DFT results

Ho5GaS4 (I4/m) by DFT (r2SCAN) -> cell volume (Z = 2) 430.2 Å³, volume per atom 21.51 Å³